First-principles data

Hg2Zn2S3Te in R3m, on the lattice of Cd2Zn2S3Te / r²SCAN / mean distance to the nearest neighbour 2.438 Å / mean distance from the Hg site to its 4 nearest neighbours 2.652 Å
Co3Pd2 in P-3m1 / PBEsol+DMFT / largest lasting moment of a d shell in the paramagnet 1.233 μB / largest instantaneous moment of a d shell 1.775 μB / mass enhancement of the quasiparticles 2.445
Fe<sub>6</sub>NbP<sub>4</sub> in P-6m2, hexagonal / r²SCAN (remark: metallic, and in good metals electrons carry most of the heat) / bulk over shear modulus 1.61 / longitudinal sound speed 6.48 km/s / transverse sound speed 3.78 km/s / mean sound speed 4.19 km/s / Debye temperature 549 K / minimum lattice thermal conductivity 1.5 W/(m K)
HgZnS2 in Pna21 / r²SCAN / largest Pockels coefficient 7.22 pm/V / largest n3r 132 pm/V / largest n3r over the permittivity along the field 9.42 pm/V